First-principles data

At the r2SCAN level, AgCo<sub>6</sub>Y<sub>12</sub> (Im-3) shows a net magnetic moment μ of 0.0 μB per atom.

At the r2SCAN level, Th6Mn23-type Co<sub>23</sub>Hf<sub>6</sub> shows a net magnetic moment μ of 1.2 μB per atom. As measured, it has a saturation moment per atom of 0.523 μB (Th6Mn23 type).

At the r2SCAN+rVV10 level, Br<sub>6</sub>GdIr (C2) shows a net magnetic moment μ of 0.9 μB per atom.

According to r2SCAN+rVV10, AlCu<sub>2</sub>HgS<sub>4</sub> (I-42m) has a net magnetic moment μ of 0.0 μB per atom.

At the r2SCAN+rVV10 level, CaCuSF (P4/nmm) shows a net magnetic moment μ of 0.0 μB per atom.

According to r2SCAN, As<sub>2</sub>CuIn<sub>3</sub>Se<sub>2</sub> (P-4m2) has a net magnetic moment μ of 0.0 μB per atom.

At the r2SCAN+rVV10 level, C<sub>6</sub>H<sub>4</sub>CuN<sub>4</sub>O<sub>2</sub> (P2<sub>1</sub>2<sub>1</sub>2<sub>1</sub>) shows a net magnetic moment μ of 0.1 μB per atom.

At the HSE06 level, CeO<sub>16</sub>Th<sub>7</sub> (Fm-3m) shows a net magnetic moment μ of 0.0 μB per atom.

At the PBEsol level, Ag<sub>2</sub>NiPd<sub>9</sub> (P4/mmm) (under biaxial strain of -3% in the (001) plane, other dimensions fixed) (remark: doubtful: the k-mesh, or the interpolation on it, may be too coarse) shows a net magnetic moment μ of 0.1 μB per atom.